Calculated properties

La<sub>2</sub>NiPt<sub>3</sub>Sb<sub>4</sub> (P-4m2) by r2SCAN meta-GGA -> cell volume V (Z = 1) 224.9 Å³
Cu<sub>2</sub>UO<sub>2</sub>(PO<sub>4</sub>)<sub>2</sub> (C2/m) by r2SCAN+U -> cell volume V 390.6 Å³, number of atoms in the cell 30
InPS4 (I-4) by MACE-MPA-0 (machine-learned potential) -> cell volume V (12 atoms) 305.8 Å³, volume per atom 25.48 Å³
ZrTiTe3 (P21/m) by r2SCAN meta-GGA -> cell volume V (10 atoms) 273.2 Å³
Al<sub>3</sub>GaO<sub>6</sub> (Cm) by DFT (PBE) -> cell volume V 198.6 Å³, number of formula units Z 2
Mo<sub>3</sub>Ru<sub>3</sub>Co<sub>2</sub> (Pmm2) by DFT (PBEsol) -> cell volume V (Z = 1) 107.0 Å³
β-Fe<sub>2</sub>O(PO<sub>4</sub>) by HSE06 hybrid DFT -> cell volume V (Z = 4) 358.1 Å³, volume per atom 11.19 Å³
Cr<sub>3</sub>Ir (Pm-3n) by DFT-LDA -> cell volume V 94.64 Å³, number of formula units Z 2